Computed values

| compound | symmetry | system | method | remark | result |
|---|---|---|---|---|---|
| Pb5SSe2Te2 | Imm2 | (010) surface, 9.3 Å film | PBEsol | - | surface ionization energy 4.44 eV |
| ordered Si0.5Ge0.125Sn0.375 | R3m, rhombohedral | +2% (0001) biaxial strain | PET-OMAD-S (machine-learned potential) | without LO-TO splitting | highest zone-center phonon frequency 442 cm⁻¹ |
| Zr2Zn2Sn | Cmmm | - | r2SCAN | - | states at Fermi level with spin-orbit coupling 0.48 per eV per atom |
| ordered Hg0.25Cd0.75Te | P-43m, cubic | cadmium vacancy, at the defect's most favorable μ limit | r²SCAN+rVV10 with HSE06 band edges | further charges may be stable | formation energy with Fermi level at valence band top (charge +4) 2.31 eV; formation energy with Fermi level at valence band top (charge +3) 1.88 eV; formation energy with Fermi level at valence band top (charge +2) 1.63 eV; formation energy with Fermi level at valence band top (charge 0) 1.54 eV; formation energy with Fermi level at valence band top (charge -2) 2.25 eV |
| TiNbGe | P-62m, hexagonal | neutral germanium vacancy (6-fold site), simulation box of 27 atoms | r2SCAN | - | mean outward shift of the defect site's first shell of neighbours -0.256 Å; largest shift of a host atom 0.281 Å |
| Cu4HfTe4 | I-42m, tetragonal | - | r²SCAN+rVV10 | another defect is cheaper | energy of the cheapest swap of two unlike atoms 2.36 eV |
| Cd0.625Zn0.375S | P63mc | random alloy | r²SCAN+rVV10 | - | volume 22.8 Å³ per atom |
| Y3Ir6P5 | Pmmn | - | r2SCAN | - | states at the Fermi level 0.33 per eV per atom |
| Li2CaLuMgAlN4 | Pc, monoclinic | - | r2SCAN | - | formation energy -1.23 eV per atom |
| Cs2SrMnBr6 | Fm-3m | - | HSEsol | - | volume 35.2 Å³ per atom |
| Li4Al20O31 | P1, triclinic | - | r2SCAN | - | formation energy -3.16 eV per atom |
| Ba4P2O (100) surface | Cmce, orthorhombic | - | r²SCAN+rVV10 | - | surface energy 0.61 J/m² |
| Cs2ZnTiSe4 | Fddd, orthorhombic | - | r²SCAN+rVV10 | - | nearest neighbours (Ti–Se) 2.39 Å; nearest neighbours (Zn–Se) 2.46 Å; nearest neighbours (Cs–Se) 3.67 Å |
| SrSnV2O8 | C2/c | at 600 K | r2SCAN | - | lattice thermal conductivity 1.2 W/(m K); isotopically pure lattice thermal conductivity 1.2 W/(m K); lattice thermal conductivity in 100 nm grains 1.1 W/(m K); lattice thermal diffusivity 0.48 mm²/s; isochoric heat capacity 2.53 MJ/(m³ K); heat capacity weighted anharmonic linewidth percent of frequency 7.3 |
| Ti4ZnC3 | P63/mmc, hexagonal | - | r2SCAN | - | mean Bader basin volume (Ti) 8.9 Å³; mean Bader basin volume (Zn) 21.8 Å³; mean Bader basin volume (C) 12.8 Å³ |
| Mg5Si3 | I4/mcm, tetragonal | - | r2SCAN | - | permittivity at 633 nm (ε1) 9.2; permittivity at 633 nm (ε2) 30 |
| K2CuCdF6 | Cmmm, orthorhombic | - | r²SCAN+U | - | net magnetic moment 0.00 μB per atom |
| Fe2RuGe | F-43m, cubic | 99Ru Mössbauer effect | r2SCAN | - | isomer shift against Ru metal (Ru) -0.38 mm/s; quadrupole coupling (Ru) 0.00 mm/s |
| Ca2MgMn2O8·2H2O | P-1, triclinic | - | r²SCAN+U | - | mean spins with what they induce (Mn) 2 μB |
| UTiF7 | P21 | - | r²SCAN+U | - | effective density of valence states at 300 K 9.4e+20 per cm³; distance to the next valence band of its spin 0.00 eV |
| As2Te3(001)/tetragonal GeO2(100) interface | - | - | r²SCAN+rVV10 with HSE06 band edges | - | valence offset (film less substrate) 3.95 eV; conduction offset (film less substrate) 0.87 eV |
| Ho2Al3Ge4 | Cmce, orthorhombic | - | r2SCAN | - | absorption of a small sphere in water (400 to 700 nm) 9.1 μm²/μm³; absorption of a small sphere in water (700 to 1350 nm) 2.9 μm²/μm³ |
| K2PuCl5 | Pnma, orthorhombic | - | r²SCAN+U | - | calculated band gap 1.84 eV |
| Ta2PdSe6 | C2/m, monoclinic | conduction electrons | r²SCAN with spin–orbit coupling | The undoped crystal's own electrons and holes change the coefficient by 10 μV/K or more up to 10²¹ per cm³ at 300 K, up to 10²¹ at 600 K and up to 10²¹ at 900 K, and the second set's often at heavier doping and lower temperature too. Those values hang on the overlap, and on giving electrons and holes the same relaxation time. r2SCAN can close a real gap | Seebeck coefficient at 900 K (doping 1e+18 per cm³) -14 μV/K; Seebeck coefficient at 900 K (doping 1e+19 per cm³) -15 μV/K; Seebeck coefficient at 900 K (doping 1e+20 per cm³) -17 μV/K; Seebeck coefficient at 900 K (doping 1e+21 per cm³) -25 μV/K |
| Ti4NiSb2 | I4/mcm | - | r2SCAN | - | field gradient Vzz (Ti) 2.15 ×10²¹ V/m²; field gradient's asymmetry (Ti) 0.30; quadrupole coupling size (Ti) 12.8 MHz; highest NQR line (Ti) 2.73 MHz; field gradient Vzz (Ni) 1.53 ×10²¹ V/m²; field gradient's asymmetry (Ni) 0.00 |
| ditellurium pentoxide (Te2O5) | P21, monoclinic | - | HSE06 | - | calculated least direct gap 3.42 eV |
| Nd2BC | C2/m, monoclinic | - | r²SCAN+rVV10 | - | field gradient Vzz (B) -2.02 ×10²¹ V/m²; field gradient's asymmetry (B) 0.09; quadrupole coupling size (B) 1.99 MHz; highest NQR line (B) 0.995 MHz; field gradient Vzz (C) -2.28 ×10²¹ V/m²; field gradient's asymmetry (C) 0.03 |
| Mg2Sc2Rh3 | R-3m, rhombohedral | - | r2SCAN | - | calculated band gap 0.00 eV |
| BeCd2S3 | P3m1 | - | r2SCAN | - | volume 21.6 Å³ per atom |
| Sc3S4 | R-3m, rhombohedral | - | r²SCAN, from the Fermi surface | - | mean plasma frequency 2.51 eV |
| C3H10ClNO3 | P212121, orthorhombic | - | r²SCAN+rVV10 shifted to the HSE06 gap | - | refractive index at long wavelengths 1.53; electronic permittivity 2.33; refractive index at 589 nm 1.54; birefringence at long wavelengths 0.056; birefringence at 589 nm 0.059; Abbe number 63 |
| Pd(001) in contact with CaF2(111) (fluorite type) | - | - | r²SCAN+rVV10 | - | spacing 2.39 Å |